{"formula": "MoPt6Zn", "sg": "P4/mmm", "xc": "r2SCAN", "plasma frequency [eV]": 3.12, "rms Fermi velocity [×10⁵ m/s]": 3.29, "resistivity times mean free path [×10⁻¹⁶ Ω m²]": 19.2, "lowest plasma frequency [eV]": 2.66, "highest plasma frequency [eV]": 3.32, "resistivity times mean free path along best axis [×10⁻¹⁶ Ω m²]": 16.9}
{"formula": "AgAu₇Ga₂Sn₂", "sg": "I4/mmm", "xc": "r2SCAN", "plasma frequency [eV]": 5.16, "rms Fermi velocity [×10⁵ m/s]": 8.44, "resistivity times mean free path [×10⁻¹⁶ Ω m²]": 17.6, "lowest plasma frequency [eV]": 3.44, "highest plasma frequency [eV]": 5.84, "resistivity times mean free path along best axis [×10⁻¹⁶ Ω m²]": 14.0}
{"formula": "Ca7Pt2Ag2", "sg": "Imm2", "xc": "r2SCAN", "plasma frequency [eV]": 3.16, "rms Fermi velocity [×10⁵ m/s]": 4.68, "resistivity times mean free path [×10⁻¹⁶ Ω m²]": 24.6, "lowest plasma frequency [eV]": 3.09, "highest plasma frequency [eV]": 3.27, "resistivity times mean free path along best axis [×10⁻¹⁶ Ω m²]": 24.1}
{"formula": "CuAu₃", "sg": "I4/mmm", "xc": "r2SCAN", "plasma frequency [eV]": 7.87, "rms Fermi velocity [×10⁵ m/s]": 11.9, "resistivity times mean free path [×10⁻¹⁶ Ω m²]": 9.98, "lowest plasma frequency [eV]": 7.53, "highest plasma frequency [eV]": 8.50, "resistivity times mean free path along best axis [×10⁻¹⁶ Ω m²]": 8.63}
{"formula": "NbNiP₂", "sg": "P6₃/mmc", "xc": "r2SCAN", "plasma frequency [eV]": 4.66, "rms Fermi velocity [×10⁵ m/s]": 5.60, "resistivity times mean free path [×10⁻¹⁶ Ω m²]": 13.2, "lowest plasma frequency [eV]": 3.60, "highest plasma frequency [eV]": 6.27, "resistivity times mean free path along best axis [×10⁻¹⁶ Ω m²]": 7.69}
{"formula": "FrAmSe₄", "sg": "P4/nbm", "xc": "r²SCAN+rVV10", "plasma frequency [eV]": 0.81, "rms Fermi velocity [×10⁵ m/s]": 1.68, "resistivity times mean free path [×10⁻¹⁶ Ω m²]": 151, "lowest plasma frequency [eV]": 0.06, "highest plasma frequency [eV]": 1.00, "resistivity times mean free path along best axis [×10⁻¹⁶ Ω m²]": 102}
{"formula": "K2Au", "sg": "I4/mcm", "xc": "r2SCAN", "plasma frequency [eV]": 2.62, "rms Fermi velocity [×10⁵ m/s]": 5.06, "resistivity times mean free path [×10⁻¹⁶ Ω m²]": 36.9, "lowest plasma frequency [eV]": 2.28, "highest plasma frequency [eV]": 3.18, "resistivity times mean free path along best axis [×10⁻¹⁶ Ω m²]": 26.4}
{"formula": "Ni₄Rh", "sg": "I4/mmm", "xc": "r2SCAN", "plasma frequency [eV]": 6.82, "rms Fermi velocity [×10⁵ m/s]": 4.31, "resistivity times mean free path [×10⁻¹⁶ Ω m²]": 5.46, "lowest plasma frequency [eV]": 6.18, "highest plasma frequency [eV]": 7.11, "resistivity times mean free path along best axis [×10⁻¹⁶ Ω m²]": 4.83}
{"formula": "Zr₃Ni₆Zn₂", "sg": "Im3̄m", "xc": "r2SCAN", "plasma frequency [eV]": 2.26, "rms Fermi velocity [×10⁵ m/s]": 2.17, "resistivity times mean free path [×10⁻¹⁶ Ω m²]": 22.4}
{"formula": "HfPd₉Sn₂", "sg": "P4/mmm", "xc": "r2SCAN", "plasma frequency [eV]": 2.76, "rms Fermi velocity [×10⁵ m/s]": 5.16, "resistivity times mean free path [×10⁻¹⁶ Ω m²]": 34.7, "lowest plasma frequency [eV]": 2.50, "highest plasma frequency [eV]": 2.89, "resistivity times mean free path along best axis [×10⁻¹⁶ Ω m²]": 32.1}
{"formula": "Ca₃FeN₃", "sg": "P6₃/m", "xc": "r2SCAN", "plasma frequency [eV]": 0.80, "rms Fermi velocity [×10⁵ m/s]": 1.61, "resistivity times mean free path [×10⁻¹⁶ Ω m²]": 158, "lowest plasma frequency [eV]": 0.42, "highest plasma frequency [eV]": 0.94, "resistivity times mean free path along best axis [×10⁻¹⁶ Ω m²]": 131}
{"formula": "SrPd₂As₂", "sg": "P4/mmm", "xc": "r2SCAN", "plasma frequency [eV]": 4.49, "rms Fermi velocity [×10⁵ m/s]": 7.80, "resistivity times mean free path [×10⁻¹⁶ Ω m²]": 19.9, "lowest plasma frequency [eV]": 4.01, "highest plasma frequency [eV]": 4.72, "resistivity times mean free path along best axis [×10⁻¹⁶ Ω m²]": 18.4}
{"formula": "Ta₄ZnGe", "sg": "P4/mcc", "xc": "r2SCAN", "plasma frequency [eV]": 3.49, "rms Fermi velocity [×10⁵ m/s]": 3.83, "resistivity times mean free path [×10⁻¹⁶ Ω m²]": 16.2, "lowest plasma frequency [eV]": 2.70, "highest plasma frequency [eV]": 4.68, "resistivity times mean free path along best axis [×10⁻¹⁶ Ω m²]": 9.48}
{"formula": "LaPtSn₃", "sg": "Cmmm", "xc": "r2SCAN", "plasma frequency [eV]": 3.64, "rms Fermi velocity [×10⁵ m/s]": 7.13, "resistivity times mean free path [×10⁻¹⁶ Ω m²]": 28.2, "lowest plasma frequency [eV]": 2.01, "highest plasma frequency [eV]": 4.35, "resistivity times mean free path along best axis [×10⁻¹⁶ Ω m²]": 19.3}
{"formula": "Ca₂Cu₃AgAs₄", "sg": "P4̄m2", "xc": "r2SCAN", "plasma frequency [eV]": 4.26, "rms Fermi velocity [×10⁵ m/s]": 6.29, "resistivity times mean free path [×10⁻¹⁶ Ω m²]": 19.2, "lowest plasma frequency [eV]": 2.22, "highest plasma frequency [eV]": 4.97, "resistivity times mean free path along best axis [×10⁻¹⁶ Ω m²]": 14.4}
{"formula": "ZrTi₂Ga₅", "sg": "I4/mmm", "xc": "r2SCAN", "plasma frequency [eV]": 4.05, "rms Fermi velocity [×10⁵ m/s]": 4.84, "resistivity times mean free path [×10⁻¹⁶ Ω m²]": 15.8, "lowest plasma frequency [eV]": 3.17, "highest plasma frequency [eV]": 4.42, "resistivity times mean free path along best axis [×10⁻¹⁶ Ω m²]": 13.6}